1. monoclinic ilvaite CaFe3Si2O8(OH): r2SCAN+U shear modulus 65.6 GPa, Young's modulus 170 GPa, Poisson ratio 0.29, density 4.03 g/cm³, hydrostatic bulk modulus 135 GPa, universal anisotropy index 0.19; vs experiment: density 4.1 g/cm³ (ilvaite, specific gravity of mineral)
2. WIn2SbO8 (space group Cmmm): HSE06 lowest optical phonon at the zone centre (negative if imaginary) 105.4 cm⁻¹
3. Mg2CoRuAs2 (space group Ibam): r2SCAN (remark: metallic, and in good metals electrons carry most of the heat) bulk over shear modulus 2.04, longitudinal sound speed 5.39 km/s, transverse sound speed 2.93 km/s, mean sound speed 3.27 km/s, Debye temperature 385 K, minimum lattice thermal conductivity 0.98 W/(m K)
4. LiNiPO4 (lithium nickel phosphate) (space group Imma), (010) face: r2SCAN+U surface energy 1.17 J/m2
5. Pt2AgGa2 (space group P-3m1): RPA@PBEsol (remark: doubtful: it includes the strain energy of another functional's geometry) energy of formation -0.41 eV/atom
6. AcNp2O8 (space group Cm): r2SCAN+U energy above hull 89 meV/atom, density 7.81 g/cm³
7. Co4Pt2Ni2Al3Si (space group Fmm2): PBEsol (remark: doubtful) net moment 0.14 μB/atom
8. MgCu4Tl (space group F-43m): PBEsol energy of formation -0.02 eV/atom
9. Gd7ScW12O48 (space group R3): HSE06, of the electrons alone, at long wavelengths refractive index 1.583, birefringence 0.001
10. LiSrLa7Co2O16 (space group P1): r2SCAN+U net moment 0.00 μB/atom
11. non-crystalline arsenic-tellurium-selenium-sulfur (30 at.% As, 26 at.% Te, 20 at.% Se and 24 at.% S): r2SCAN with HSE06's shift (remark: a learned potential made the glass) refractive index at 1550 nm 3.145
12. SrGa2Te4 (space group Cccm): r2SCAN+rVV10 electron mass (along a) 0.23 m_e, electron mass (along c) 0.25 m_e, electron mass (along b) 0.25 m_e
13. Sr4PdZn3 (space group Pmm2), Au substituting for Zn (site 3 of 3), 1 in 12: r2SCAN density of states within about 0.4 eV of the Fermi level 0.653 states/eV per atom
14. HgCd2S3 (space group Cmc2_1): r2SCAN+rVV10 volume 25.2 Å³/atom
15. Ni34Ti3O40 (space group I4/mmm): r2SCAN+U volume 9.5 Å³/atom
16. NaLiCuF4 (space group Imma): r2SCAN+U energy above hull 43 meV/atom, density 3.60 g/cm³
17. InAl2BP4 (space group Imm2): r2SCAN density 3.192 g/cm³, mean distance to the nearest neighbour 2.175 Å, lattice constant a 3.891 Å, lattice constant b 12.47 Å, lattice constant c 6.506 Å, mean distance from the In site to its 5 nearest neighbours 2.631 Å
18. TaWCo6 (space group Pmm2): PBEsol lattice constant a 4.055 Å, lattice constant b 5.082 Å, lattice constant c 4.439 Å, density 13.04 g/cm³, mean distance to the nearest neighbour 2.478 Å, shortest distance from W to its first shell of neighbours 2.517 Å
19. Ag10Tc(PO4)4F (space group I-4): a learned potential, harmonic, on a structure that the potential relaxed and DFT didn't lowest optical phonon at Γ (negative if imaginary) by a learned potential -52 cm⁻¹, highest phonon at Γ without the LO shift by a learned potential 1079 cm⁻¹, lowest phonon among the waves that double the cell (negative if imaginary) by a learned potential -56 cm⁻¹, most imaginary phonon (negative, or 0 if there is none) by a learned potential -56 cm⁻¹, top of the phonon spectrum by a learned potential 1111 cm⁻¹
20. Li3Fe2O5 (space group Cm), double counting: following, bands: pbesol, kelvin: 600: PBEsol+DMFT at 600 K magnetic ions' share of the states at the poorer edge of the gap by DMFT, taken as 0 if there is no gap or a wide band sets it 0.00 %
21. KCuPuSe3 (space group Cmcm): r2SCAN+rVV10 mean Bader basin volume (K) 21.0 Å³, mean Bader basin volume (Cu) 14.5 Å³, mean Bader basin volume (Pu) 19.6 Å³, mean Bader basin volume (Se) 33.3 Å³
22. ScHfGe4 (space group Amm2): r2SCAN colour CIELAB (L*) 79, colour CIELAB (a*) 2, colour CIELAB (b*) 4, colour CIELAB (C*) 4
23. Zn3HfPN5 (space group Cm): r2SCAN+rVV10 energy of formation -0.83 eV/atom
24. SrSi7N10 (space group Pc), hydrogen interstitial: DD-RSH-CAM transition level above valence band (+1/-1) 3.89 eV, transition level below conduction band (+1/-1) 2.44 eV